Simulation summary

r2SCAN+rVV10 gives Cd2SnAs4 (space group Pnma) a computed least direct gap with spin-orbit coupling of 0.49 eV.

DFT (r2SCAN) predicts that IrPS (space group P21/c) has a computed least direct gap with spin-orbit coupling of 1.93 eV.

r2SCAN+rVV10 predicts that SnTaNbO6 (space group Cm) has a computed least direct gap with spin-orbit coupling of 2.59 eV.

r2SCAN+rVV10 predicts that TlHgIF<sub>2</sub> (space group P2<sub>1</sub>/m, No. 11) has a computed least direct gap with spin-orbit coupling of 1.77 eV.

DFT (r2SCAN) predicts that Na<sub>4</sub>Sn<sub>2</sub>Si<sub>3</sub>O<sub>12</sub> (space group R-3c, No. 167) has a computed least direct gap with spin-orbit coupling of 4.11 eV.

DFT (r2SCAN) gives RaScF<sub>5</sub> (space group Cmcm, No. 63) a computed least direct gap with spin-orbit coupling of 5.91 eV.

DFT (r2SCAN) predicts that MgGaIO<sub>6</sub> (space group P-31c, No. 163) has a computed least direct gap with spin-orbit coupling of 3.21 eV.

r2SCAN+rVV10 predicts that Ra4Te3Se (space group Cmmm) has a computed least direct gap with spin-orbit coupling of 1.91 eV.